{"formula": "Ir2CuZn8", "sg": "Immm", "xc": "r2SCAN", "interband imaginary permittivity ε″ at 3 eV": 11, "interband imaginary permittivity ε″ at 5 eV": 7.6}
{"formula": "LaIn6Sn", "sg": "Cmmm", "xc": "r2SCAN", "interband imaginary permittivity ε″ at 3 eV": 9.8, "interband imaginary permittivity ε″ at 5 eV": 3.6}
{"formula": "CuNb2S6", "sg": "C2/m", "xc": "r2SCAN+rVV10", "interband imaginary permittivity ε″ at 0.5 eV": 8.2, "interband imaginary permittivity ε″ at 0.75 eV": 12, "interband imaginary permittivity ε″ at 1 eV": 15, "interband imaginary permittivity ε″ at 1.25 eV": 7.3, "interband imaginary permittivity ε″ at 1.5 eV": 4.0, "interband imaginary permittivity ε″ at 2 eV": 8.8}
{"formula": "NiPd3", "sg": "Pmm2", "xc": "r2SCAN", "interband imaginary permittivity ε″ at 3 eV": 12, "interband imaginary permittivity ε″ at 5 eV": 5.4}
{"formula": "Mg4Pd2Au3", "sg": "C2/m", "xc": "r2SCAN", "interband imaginary permittivity ε″ at 3 eV": 8.3, "interband imaginary permittivity ε″ at 5 eV": 4.3}
{"formula": "Ca3Cu2Zn", "sg": "P4/mmm", "xc": "r2SCAN", "interband imaginary permittivity ε″ at 0.5 eV": 26, "interband imaginary permittivity ε″ at 0.75 eV": 10, "interband imaginary permittivity ε″ at 1 eV": 3.7, "interband imaginary permittivity ε″ at 1.25 eV": 2.9, "interband imaginary permittivity ε″ at 1.5 eV": 3.0, "interband imaginary permittivity ε″ at 2 eV": 6.5}
{"formula": "Ba2Mg3Ga2", "sg": "C2/m", "xc": "r2SCAN", "interband imaginary permittivity ε″ at 3 eV": 13, "interband imaginary permittivity ε″ at 5 eV": 3.0}
{"formula": "Sr2Pd4Ga3Ge", "sg": "P-4m2", "xc": "r2SCAN", "interband imaginary permittivity ε″ at 0.5 eV": 98, "interband imaginary permittivity ε″ at 0.75 eV": 58, "interband imaginary permittivity ε″ at 1 eV": 42, "interband imaginary permittivity ε″ at 1.25 eV": 28, "interband imaginary permittivity ε″ at 1.5 eV": 21, "interband imaginary permittivity ε″ at 2 eV": 9.6}
{"formula": "Ca2Sn3", "sg": "P4/mbm", "xc": "r2SCAN", "interband imaginary permittivity ε″ at 0.5 eV": 40, "interband imaginary permittivity ε″ at 0.75 eV": 26, "interband imaginary permittivity ε″ at 1 eV": 26, "interband imaginary permittivity ε″ at 1.25 eV": 28, "interband imaginary permittivity ε″ at 1.5 eV": 31, "interband imaginary permittivity ε″ at 2 eV": 17}
{"formula": "MgHf4Pd15", "sg": "P4/mmm", "xc": "r2SCAN", "interband imaginary permittivity ε″ at 0.5 eV": 24, "interband imaginary permittivity ε″ at 0.75 eV": 11, "interband imaginary permittivity ε″ at 1 eV": 7.1, "interband imaginary permittivity ε″ at 1.25 eV": 9.5, "interband imaginary permittivity ε″ at 1.5 eV": 13, "interband imaginary permittivity ε″ at 2 eV": 32}
{"formula": "filled skutterudite GdFe4P12", "xc": "r2SCAN", "interband imaginary permittivity ε″ at 0.5 eV": 14, "interband imaginary permittivity ε″ at 0.75 eV": 5.4, "interband imaginary permittivity ε″ at 1 eV": 3.2, "interband imaginary permittivity ε″ at 1.25 eV": 1.7, "interband imaginary permittivity ε″ at 1.5 eV": 6.5, "interband imaginary permittivity ε″ at 2 eV": 11}
{"formula": "Pd5TlTe", "sg": "P4/mmm", "xc": "r2SCAN", "interband imaginary permittivity ε″ at 0.5 eV": 69, "interband imaginary permittivity ε″ at 0.75 eV": 47, "interband imaginary permittivity ε″ at 1 eV": 35, "interband imaginary permittivity ε″ at 1.25 eV": 34, "interband imaginary permittivity ε″ at 1.5 eV": 39, "interband imaginary permittivity ε″ at 2 eV": 21}
{"formula": "La8InGa2", "sg": "C2/m", "xc": "r2SCAN", "interband imaginary permittivity ε″ at 3 eV": 9.3, "interband imaginary permittivity ε″ at 5 eV": 4.6}
{"formula": "TiMoGaC", "sg": "P-6m2", "xc": "r2SCAN", "interband imaginary permittivity ε″ at 0.5 eV": 50, "interband imaginary permittivity ε″ at 0.75 eV": 34, "interband imaginary permittivity ε″ at 1 eV": 23, "interband imaginary permittivity ε″ at 1.25 eV": 31, "interband imaginary permittivity ε″ at 1.5 eV": 21, "interband imaginary permittivity ε″ at 2 eV": 18}
{"formula": "Y2Au", "sg": "Pnma", "xc": "r2SCAN", "interband imaginary permittivity ε″ at 3 eV": 9.1, "interband imaginary permittivity ε″ at 5 eV": 5.7}
{"formula": "Sr2Cu4ZnGa3", "sg": "P-4m2", "xc": "r2SCAN", "interband imaginary permittivity ε″ at 3 eV": 5.8, "interband imaginary permittivity ε″ at 5 eV": 5.1}
{"formula": "PdCu6Ag", "sg": "P4/mmm", "xc": "r2SCAN", "interband imaginary permittivity ε″ at 0.5 eV": 68, "interband imaginary permittivity ε″ at 0.75 eV": 91, "interband imaginary permittivity ε″ at 1 eV": 28, "interband imaginary permittivity ε″ at 1.25 eV": 14, "interband imaginary permittivity ε″ at 1.5 eV": 13, "interband imaginary permittivity ε″ at 2 eV": 11}
{"formula": "SrAu2Sn", "sg": "P6_3/mmc", "xc": "r2SCAN", "interband imaginary permittivity ε″ at 0.5 eV": 36, "interband imaginary permittivity ε″ at 0.75 eV": 35, "interband imaginary permittivity ε″ at 1 eV": 34, "interband imaginary permittivity ε″ at 1.25 eV": 16, "interband imaginary permittivity ε″ at 1.5 eV": 9.9, "interband imaginary permittivity ε″ at 2 eV": 9.0}
{"formula": "YMgPt4", "sg": "F-43m", "xc": "r2SCAN", "interband imaginary permittivity ε″ at 0.5 eV": 27, "interband imaginary permittivity ε″ at 0.75 eV": 65, "interband imaginary permittivity ε″ at 1 eV": 57, "interband imaginary permittivity ε″ at 1.25 eV": 24, "interband imaginary permittivity ε″ at 1.5 eV": 19, "interband imaginary permittivity ε″ at 2 eV": 19}
{"formula": "Ba2PdCuAl4", "sg": "Amm2", "xc": "r2SCAN", "interband imaginary permittivity ε″ at 3 eV": 10, "interband imaginary permittivity ε″ at 5 eV": 5.2}
{"formula": "Ga7Al2", "sg": "P-31m", "xc": "r2SCAN", "interband imaginary permittivity ε″ at 3 eV": 3.6, "interband imaginary permittivity ε″ at 5 eV": 0.77}
{"formula": "Hf4AlSnC2", "sg": "P-6m2", "xc": "r2SCAN", "interband imaginary permittivity ε″ at 0.5 eV": 35, "interband imaginary permittivity ε″ at 0.75 eV": 24, "interband imaginary permittivity ε″ at 1 eV": 28, "interband imaginary permittivity ε″ at 1.25 eV": 25, "interband imaginary permittivity ε″ at 1.5 eV": 20, "interband imaginary permittivity ε″ at 2 eV": 15}
{"formula": "YSn2", "sg": "Cmcm", "xc": "r2SCAN", "interband imaginary permittivity ε″ at 0.5 eV": 62, "interband imaginary permittivity ε″ at 0.75 eV": 47, "interband imaginary permittivity ε″ at 1 eV": 35, "interband imaginary permittivity ε″ at 1.25 eV": 25, "interband imaginary permittivity ε″ at 1.5 eV": 23, "interband imaginary permittivity ε″ at 2 eV": 17}
{"formula": "EuMn4Al8", "sg": "I4/mmm", "xc": "r2SCAN", "interband imaginary permittivity ε″ at 0.5 eV": 67, "interband imaginary permittivity ε″ at 0.75 eV": 49, "interband imaginary permittivity ε″ at 1 eV": 43, "interband imaginary permittivity ε″ at 1.25 eV": 33, "interband imaginary permittivity ε″ at 1.5 eV": 20, "interband imaginary permittivity ε″ at 2 eV": 15}